At the PBEsol level, Ag3PtGa3Ge2 [P-62m] shows a unit-cell volume of 154.6 Å³ and a number of formula units Z of 1.

According to LDA, HfSn2GeO8 [P-1] has a unit-cell volume (12 atoms) of 135.3 Å³.

At the PW91 level, Cs2PdHgI6 [I4/mmm] shows a unit-cell volume of 872.1 Å³ and a number of formula units Z of 2.

At the LDA level, MnTi2O4 [Imm2] shows a unit-cell volume (28 atoms) of 292.8 Å³.

At the r2SCAN+U level, Na2NiPdO4 [P2/m] shows a unit-cell volume of 84.72 Å³ and a number of formula units Z of 1.

According to PBEsol, Zr2FeZn [Fm-3m] has a unit-cell volume (16 atoms) of 267.4 Å³ and a volume per atom of 16.71 Å³.

At the vdW-DF2 level, Li5VO5 [C2/m] shows a unit-cell volume (22 atoms) of 203.8 Å³.

At the LDA level, Al4AsSb3 [Pmm2] shows a unit-cell volume of 214.1 Å³, a number of atoms in the cell of 8 and a volume per atom of 26.76 Å³.

At the r2SCAN+rVV10 level, rock-salt SnSe shows a unit-cell volume of 214.1 Å³ and a number of formula units Z of 4.

At the PET-OMat-S (machine-learned potential) level, Fe [Im-3m] shows a unit-cell volume (2 atoms) of 22.77 Å³.

At the r2SCAN+rVV10 level, Pd4Zn2GaAl [R-3m] shows a unit-cell volume (hexagonal axes) of 335.8 Å³ and a number of formula units Z of 3.

At the HSE06 level, Ba2BiTaO6 [C2/m] shows a unit-cell volume of 313.6 Å³ and a number of atoms in the cell of 20.

At the SevenNet-0 (machine-learned potential) level, WCl3 [Pm-3m] shows a unit-cell volume (4 atoms) of 118.6 Å³ and a volume per atom of 29.66 Å³.

At the SOGGA11 level, Hg3BeS4 [Amm2] shows a unit-cell volume (Z = 2) of 394.9 Å³ and a volume per atom of 24.68 Å³.

According to PBEsol, C15 LaCo2 [Fd-3m] has a unit-cell volume (Z = 8) of 363.9 Å³.

At the r2SCAN level, NaNbN2 [R-3m] shows a unit-cell volume (hexagonal axes, 12 atoms) of 142.5 Å³.